Calculated properties

crystal; space group; theory; average distance from Sb to its 4 nearest neighbors [angstrom]
In2GaAlSbP3; P1; r2SCAN meta-GGA; 2.689